Calculated properties

Task: estimate the PBEsol result for MnFePtNi5 (Amm2) (+2% uniaxial strain along [100]).
Answer: longest Pt–neighbour distance in the first coordination sphere 2.595 Å and strain averaged over the two transverse directions -0.681 %